{"formula": "Al2 B2 Ru3", "sg": "#65", "case": "(010) facet, terminated by B over Ru", "xc": "r2SCAN meta-GGA", "outer atoms move out from slab middle (B) [Å]": -0.17}
{"formula": "O8 Pb2 Ti3", "sg": "#12", "case": "(100) facet, terminated by Pb over O", "xc": "r²SCAN+rVV10", "outer atoms move out from slab middle (Pb) [Å]": -0.12}
{"formula": "Ge4 Y5", "sg": "#64", "case": "(110) facet, terminated by half a layer of Y over Y and Ge", "xc": "r2SCAN meta-GGA", "outer atoms move out from slab middle (Y) [Å]": -0.03}
{"formula": "Cd2 Sb2 Yb1", "sg": "#164", "case": "(10-10) facet, terminated by Cd (out of CdSb) over Sb (out of CdSb) and Yb", "xc": "r²SCAN+rVV10", "outer atoms move out from slab middle (Cd) [Å]": -1.65}
{"formula": "Ti3SnO8", "sg": "Immm", "case": "(010) surface, ending in 2 O over Ti3SnO4", "xc": "r2SCAN meta-GGA", "outer atoms move out from slab middle (O) [Å]": 0.05}